DFT results

HSE06 gives Na2RuSbO6 in R-3 a calculated bandgap energy of 2.37 eV. r2SCAN predicts that a film of Ta₂Ni on 3C-SiC(100) has an interfacial energy of 1.65 J m-2. r²SCAN+rVV10 gives NpSe₃ in P2₁/m a shear modulus G of 16.4 GPa, an E-modulus of 42.0 GPa, a Poisson's ratio ν of 0.28, a ρ of 7.26 g/cm^3, a bulk modulus of 29.5 GPa and an elastic anisotropy (universal index) of 1.5. r²SCAN+U shifted to the HSE06 gap predicts that LiCrCl₄ in Imma has an a-axis refractive index at 589 nm of 1.93, a b-axis refractive index at 589 nm of 1.84 and a n (E ∥ c, λ = 589 nm) of 1.95. r2SCAN predicts that ordered CaGe₀.₅Si₀.₅N₂ in I4̄ has a bulk/shear modulus ratio of 1.94, a P-wave velocity V_P of 7.70 km s⁻¹, a v_t of 4.26 km s⁻¹, a Debye-averaged speed of sound of 4.74 km s⁻¹, a T_D of 608 K and a lower limit of lattice thermal conductivity of 1.7 W/m-K. r2SCAN predicts that RbAg₃Se₂ in C2/m has an E_f of -0.52 eV atom⁻¹. r2SCAN gives K2CdGe2O6 in C2221 a m*_h,∥c of 1.6 m₀, a hole eff. mass (a direction) of 6.1 m₀ and an effective mass of holes in the b direction of 7.0 m₀. HSE06 gives Bi on Si's site next to interstitial Cl in diamond cubic Si in Fd-3m a binding energy E_b for Bi(Si)[0] + Clᵢ[0] ⇌ (Bi(Si)-Clᵢ)[0] (energy released on pairing) of 0.55 eV. r²SCAN+rVV10 and r²SCAN gives ordered HfSe₁.₅S₁.₅ in Pm a highest electromechanical coupling k² in the thickness-shear mode of 0.2 %, a largest thin-film piezoelectric coefficient e_31,f of 0.08 C/m² and a largest energy harvesting figure of merit e_31,f²/ε of 0.05 GPa. r²SCAN+rVV10 predicts that ordered Cs₁.₅K₀.₅AgSb in Pm has an effective mass of holes at 3° to the a-axis of 1.9 m₀, a m* of holes at 3° from the normal to (001) of 3.0 m₀ and an effective mass of holes in the b direction of 4.7 m₀. r²SCAN+rVV10 with HSE06 band edges gives the Ca₃VN₃(100) [Cmcm]/lithium hydroxide (001) [P4/nmm] interface a VBO (Ca₃VN₃ relative to LiOH) of 3.95 eV and a CBO (Ca₃VN₃ relative to LiOH) of -0.33 eV. r²SCAN with HSE06 band edges predicts that antisite Mg on the Sb sublattice (MgSb) in Mg₄Sb₂O₉ in P3̄c1 (Δμ at the growth limit of lowest defect ΔH_f) (remark: further charges may be stable) has a formation energy (charge -2, Fermi level at VBM) of 9.38 eV and a formation energy (charge -3, Fermi level at VBM) of 12.90 eV. HSE06 with spin–orbit coupling predicts that Ba₄RhSbO₈ in Cmmm has a Seebeck coefficient along a at zero doping and T = 900 K of -848 μV/K, an intrinsic S_bb(900 K) of 980 μV/K and a Seebeck tensor component S_cc at 900 K without doping of -913 μV/K. r²SCAN with spin–orbit coupling predicts that holes in Ga2Ti2O7 in P21/c has a thermopower at 300 K for a doping level of 1e+18 cm⁻³ of 603 μV/K, a thermopower at 300 K for a doping level of 1e+19 cm⁻³ of 406 μV/K, a thermopower at 300 K for a doping level of 1e+20 cm⁻³ of 217 μV/K and a thermopower at 300 K for a doping level of 1e+21 cm⁻³ of 74 μV/K. r2SCAN predicts that a (010)-oriented SrCo₂Ga₅ surface in Immm has an adsorption energy of intact N₂ (r²SCAN) of -0.67 eV. revTPSS predicts that ordered Ta₀.₇₅Nb₀.₂₅Ru in I4/mmm (uniaxial ε_[110] = +1.6%, ε_⊥ = 0) has an electronic density of states near the Fermi level (within about 0.2 eV) of 0.852 states/eV per atom. r²SCAN+rVV10 gives the (10-14) surface of CsGdS2 in R-3m (ending in S over CsGd) an outward relaxation of surface S atoms relative to the slab center of -0.06 angstrom. r2SCAN predicts that Ba(O₂)₃ in C2/c has a stiffness coefficient c46 of -5.6 GPa. an index that was given by hand gives CdIn₂SnN₄ in Pmn2₁ (gap: HSE06, wavelength: 193, period: 100, width: 30, height: 150) (remark: with an index that was given by hand) a wire grid polarizer contrast ratio at 193 nm of 52.9 dB, a WGP transmittance at 193 nm of 27 %, a thin-film refractive index (n) at λ = 193 nm of 2.23 and a film k at 193 nm of 1.19. r²SCAN+rVV10 with HSE06 band edges predicts that antisite Er on the Cd sublattice (ErCd) in CsErCdTe₃ in Cmcm (Δμ at the growth limit of lowest defect ΔH_f) (remark: further charges may be stable) has a formation energy with the Fermi level at midgap of 1.15 eV. r2SCAN predicts that LiCuGa₂Se₄ in I4̄2m has an electron effective mass m* of 0.17 m₀. strained cells' levels (r²SCAN, without spin-orbit coupling) gives LiGaO2 in Pna21 a hole deformation potential of 2.0 eV. PET-OMat-S (machine-learned potential) predicts that HfAuAgZn in F4̄3m (fixed HfAuCuZn cell) (remark: without LO-TO splitting) has an ω_max(Γ) of 164 cm^-1. r2SCAN gives Ba₃CuSn₃ in C2/m an electric field gradient V_zz at Cu of 6.56 ×10²¹ V/m², a quadrupole asymmetry parameter for copper of 0.11, a modulus of the copper nuclear quadrupole coupling e²Qq/h of 34.9 MHz and a highest pure quadrupole resonance frequency of copper of 17.5 MHz.